With PBEsol on HSE06 bands+SOC, we obtain for GaAlP2 in P3m1 (remark: doubtful) a basal-plane hole mobility at 300 K of 192.4 cm²/(V s). With DFT (PBE), we obtain for ZnIn2S4 in R-3m a theoretical density of 4.35 g/cm^3, a decomposition energy (negative if stable) of 133 meV atom⁻¹ and a cohesive energy (E_coh) of 3.08 eV per atom. Measurements on ZnIn2S4 (layered hexagonal) find a density of 4.38 g/cm³. Calculations on PtRb6S2 in Immm with r2SCAN+rVV10 yield a theoretical density of 3.71 g/cm^3 and a cohesive energy (E_coh) of 2.72 eV per atom. With r2SCAN meta-GGA, we obtain for the (001) surface plane of PbCa2F8 in C2/m a CO adsorption energy E_ads from the exchange-correlation functional used in this trial of -0.28 eV.